When AgBaSb (P6₃/mmc) is calculated with r2SCAN+rVV10, the centroid of the phonon DOS is 92 cm-1, the ΘD from the first moment of the phonon DOS is 176 K, the width of the widest forbidden frequency range between phonon bands is 6 cm-1, the ZPVE is 17.0 meV/atom and the specific heat at constant volume at 298 K is 0.200 J/(g K).

When Cu₆PdRh (P4/mmm) is calculated with r2SCAN meta-GGA, the modulus of elasticity in shear is 46.3 GPa, the E-modulus is 128 GPa, the Poisson's ratio ν is 0.38, the mass density is 9.99 g/cm³, the bulk modulus is 177 GPa and the universal anisotropic index is 3.3.

When the (10-10) facet of ordered Mg₀.₂Zn₀.₈S (P3m1) (terminated by Mg₂Zn₃S₅ over Zn₅S₅, from the bulk band edges) is calculated with r2SCAN meta-GGA, the CBM depth below vacuum is 3.26 eV.

We ran r2SCAN meta-GGA on BiCuSnTe (R3m) and found that its lowest zone-centre optic mode frequency (negative when imaginary) is 29.91 cm-1.

When Hf₃N₃Ti (R3m) is calculated with SevenNet-0 (machine-learned potential), the E_form is -1.54 eV per atom.

We ran r2SCAN meta-GGA on OsGe (P213) and found that its magnetization M is 0.00 μB/atom.

We ran r2SCAN+U on Ba₃Cr₄F₂₀Na₂ (P2₁/c) and found that its average Na Bader charge is 0.91 e, its average Ba Bader charge is 1.77 e, its average Cr Bader charge is 2.05 e and its average F Bader charge is -0.77 e.

When Ga₂InSe₂Te (P3m1) ((0001)-plane biaxial strain: +2.4%) is calculated with rVV10 (remark: doubtful: the gap is so narrow that the bands may be crossed or inverted), the computed electronic band gap is 0.08 eV.

We ran r2SCAN+U on Co2(TeO3)F2 (Pnma) (remark: without LO-TO splitting) and found that its highest optical phonon frequency at Γ is 793 cm-1.

When CaF₆Mn₂ (P4₂/mnm) (absolute temperature 300 K) is calculated with r2SCAN+U, the phonon frequency below which 50% of the heat is carried for a grain size of 100 nm is 88 cm-1 and the phonon frequency below which 90% of the heat is carried for a grain size of 100 nm is 212 cm-1.

When Al₃Ca₂Ni (R-3m) is calculated with r2SCAN meta-GGA, the L* is 82, the CIE 1976 a* coordinate is -5, the CIELAB yellow-blue coordinate b* is 3 and the C* (CIELAB color) is 6.

When CrLi₄O₆Ta (C2) is calculated with r2SCAN+U, the a-axis hole mass mh,a is 19 m_0 and the hole effective mass along the b axis is 31 m_0.